First-principles data

At the r²SCAN level, PtZnGe in F-43m shows a cell volume V (Z = 4) of 207.1 Å³ and a volume per atom of 17.26 Å³.
At the GGA-PBEsol level, TiTaW$_{3}$Cd in P4/nmm shows a cell volume of 200.9 Å³ and a number of formula units Z of 2.
At the r²SCAN+U level, BaMoO3 in P4/mmm shows a unit-cell volume (5 atoms) of 67.80 Å³.
At the GGA-PBEsol level, Zr$_{8}$Co$_{2}$NiPd in P422 shows a cell volume V of 217.1 Å³ and a number of formula units Z of 1.
At the MACE-MPA-0 (machine-learned potential) level, Hf$_{2}$SnO in Cc shows a unit cell volume (16 atoms) of 286.9 Å³.
According to r²SCAN, Ta$_{2}$NbMo$_{13}$ in P4/mmm has a cell volume V of 255.8 Å³, a number of formula units Z of 1 and a volume per atom of 15.99 Å³.
According to r²SCAN+rVV10, Zr$_{6}$C$_{2}$O in P4$_{2}$/mnm has a unit-cell volume (Z = 2) of 299.1 Å³.
At the GGA-PBEsol level, KAlTi$_{2}$O$_{6}$ in Amm2 shows a conventional cell volume (Z = 2) of 319.0 Å³ and a volume per atom of 15.95 Å³.
According to r²SCAN+rVV10, Al$_{2}$BiSb in I-42d has a cell volume V of 487.4 Å³ and a number of formula units Z of 4.
According to r²SCAN, FeIrRh$_{3}$ in Cm (remark: not the ground state) has a unit cell volume of 136.2 Å³ and a number of atoms in the cell of 10.
According to r²SCAN, Li$_{2}$Ba$_{2}$P in R-3m has a unit cell volume (hexagonal axes) of 505.3 Å³ and a number of atoms in the cell of 15.
According to HSE, Ga2Sc2BN5 in Imm2 has a unit cell volume of 224.9 Å³ and a number of formula units Z of 2.
At the r²SCAN level, Zr$_{3}$TiCo$_{4}$Si$_{4}$ in I4mm shows a unit cell volume (24 atoms) of 348.0 Å³ and a volume per atom of 14.50 Å³.
At the GGA-PBEsol level, Ag$_{2}$AuSn in P3m1 shows a unit-cell volume of 75.26 Å³ and a number of formula units Z of 1.
According to DFT-LDA, HfSiS in P4/nmm has a unit cell volume (Z = 2) of 95.23 Å³ and a volume per atom of 15.87 Å³.
At the GGA-PBEsol level, Au$_{5}$Sn$_{2}$ in P4/mmm shows a unit cell volume (Z = 1) of 139.3 Å³ and a volume per atom of 19.89 Å³.
At the r²SCAN level, NiAu$_{2}$Sn$_{4}$ in C2/m shows a unit cell volume of 307.8 Å³ and a number of formula units Z of 2.
According to HSE, Ca$_{2}$BiNbO$_{6}$ in C2/m has a unit cell volume of 277.3 Å³ and a number of atoms in the cell of 20.
According to SevenNet-l3i5 (machine-learned potential), ZrIrGa$_{2}$ in Cmcm has a unit cell volume (16 atoms) of 272.9 Å³.
According to r²SCAN, Ba$_{2}$Cu(PO$_{4}$)$_{2}$ in C2/m has a volume of the unit cell (26 atoms) of 416.8 Å³.
According to GGA-PBE, AgCuIn in R3m has a cell volume V (hexagonal axes, 9 atoms) of 163.6 Å³.
According to r²SCAN, ReAl$_{12}$ in Im-3 has a unit cell volume of 418.9 Å³, a number of atoms in the cell of 26 and a volume per atom of 16.11 Å³.
At the GGA-PBE level, HfTa$_{3}$C$_{2}$P$_{2}$ in P3m1 shows a unit cell volume (Z = 1) of 113.6 Å³.
At the PET-OMat-S (machine-learned potential) level, NaLiAs2Se4 in Cm shows a unit cell volume of 389.3 Å³ and a number of formula units Z of 2.
According to r²SCAN, SrZn$_{2}$Ga$_{6}$ in P4/mmm has a volume of the unit cell of 175.6 Å³ and a number of formula units Z of 1.
According to HSE, L12 Pt$_{3}$In has a unit cell volume of 64.25 Å³ and a number of atoms in the cell of 4.
At the revPBE level, Ag2PdAl in F-43m shows a cell volume (16 atoms) of 265.8 Å³.
At the r²SCAN level, Ca$_{6}$In$_{2}$N in Fm-3m shows a volume of the unit cell of 1011 Å³ and a number of formula units Z of 4.
According to MACE-MPA-0 (machine-learned potential), IrCo$_{2}$ in P-3m1 has a unit cell volume (Z = 1) of 37.34 Å³.
According to GGA-PBEsol, Rb$_{4}$In$_{4}$Po$_{3}$Te in Cm has a unit-cell volume of 964.4 Å³ and a number of atoms in the cell of 24.
At the SevenNet-0 (machine-learned potential) level, Pb3HfNb2O9 in Cmmm shows a unit-cell volume (Z = 2) of 421.5 Å³ and a volume per atom of 14.05 Å³.
According to r²SCAN+rVV10, Ge3Bi2Se2Te4 in R3m has a unit cell volume (hexagonal axes, Z = 3) of 945.9 Å³.